NbAs(001)/ScB₂(101̄1) by r2SCAN+rVV10 -> minimum atom–atom distance between film and substrate 2.15 Å
Sr2La2MgTi3O12 (P1) by r2SCAN -> bulk modulus 158 GPa
tetragonal MnIr₃ (#139), neutral V(Mn) center, 32-atom cell, Mn-rich by r2SCAN -> E_form 2.7 eV
orthorhombic MgVO₃ (#63) by r2SCAN -> formation enthalpy -2.8 eV per atom
monoclinic Ag₂Zn₅Ga₄ (#12) by r2SCAN -> real relative permittivity (n² − k²) at 633 nm -30, imaginary part of the dielectric function at 633 nm 27
CoSi on β-Ga2O3(001) by r2SCAN with HSE06 band edges (remark: this method failed its lab check) -> electron Schottky barrier 0.69 eV, hole Schottky barrier 3.49 eV
triclinic C₈Br₈O₂Te₂ (#2) by r2SCAN+D3(BJ) -> conduction-band effective mass 4.15 m_0
tetragonal BaMg₂F₆ (#123), at 300 K by r2SCAN -> cutoff frequency for 50% of the phonon heat transport in 100 nm grains 90 cm-1, cutoff frequency for 90% of the phonon heat transport in 100 nm grains 329 cm-1